* Na2BeGeAs2 (P3m1): AK13 extinction coefficient at 193 nm 2.311, long-wavelength refractive index (mean over directions) 2.665, birefringence (extraordinary less ordinary index) -0.821